rhodium copper telluride (Rh₂CuTe) (I4/mmm) by r²SCAN -> elastic constant C11 233 GPa, elastic constant C12 146 GPa, elastic constant C13 157 GPa, elastic constant C33 230 GPa, elastic constant C44 57.1 GPa, elastic constant C66 88.6 GPa
strontium zinc nitride (Sr₂ZnN₂) (I4/mmm), vacancy on the strontium sublattice, at the chemical potential limit most favorable to the defect by r2SCAN with HSE06 band edges -> defect formation energy at mid-gap 4.11 eV